We ran PET-MAD-S 1.6 (machine-learned potential) on Mg2HgZn2Se5 [I-4m2, tetragonal] and found that its unit-cell volume is 509.4 Å³ and its number of formula units Z is 2.

We ran DFT (PBEsol) on Mg5ZnS3Se3 [R3, rhombohedral] and found that its cell volume V (hexagonal axes, Z = 3) is 851.6 Å³.

When Pu4YCo3 [I4/mcm, tetragonal] is calculated with DFT (r2SCAN) (remark: doubtful), the volume of the conventional unit cell is 678.2 Å³ and the number of atoms in the cell is 32.

When Sc2In2YN5 [R3m, rhombohedral] is calculated with PET-OMAD-S+D3(BJ) (machine-learned potential), the cell volume (hexagonal axes) is 360.6 Å³ and the number of atoms in the cell is 30.

When CuTlSe2 [P-4m2, tetragonal] is calculated with DFT (r2SCAN), the unit cell volume (4 atoms) is 103.0 Å³ and the volume per atom is 25.74 Å³.

When LiHTe [Pmc21, orthorhombic] is calculated with DFT (PBEsol), the cell volume V (12 atoms) is 267.8 Å³.

When CsInC2S6 [R-3, rhombohedral] is calculated with DFT (r2SCAN), the cell volume (hexagonal axes, 30 atoms) is 806.1 Å³.

We ran DFT (r2SCAN) on HfZr3Se8 [R-3m] and found that its conventional cell volume (hexagonal axes, 36 atoms) is 807.5 Å³.